compound & space group & system & method & remark & result \\
\hline
RbCsS$_2$ & No. 44 & sulfur-site selenium, 4.17% Se substitution & M08-SO & doubtful: the step to a band edge, which was taken from another method's bands, may not hold here & calculated widest gap in the density of states around E$_F$ 3.934 eV; calculated E$_{gap}$ (HOMO-LUMO) 3.934 eV \\
LiK$_2$Sb & No. 63 & lithium-site cobalt, substitution level 1/8 & HSE & - & calculated widest gap in the density of states around E$_F$ 1.437 eV; calculated E$_{gap}$ (HOMO-LUMO) 1.437 eV; total spin magnetic moment of the cell 2 μB; largest local magnetic moment (spin contribution) 2.025 μB \\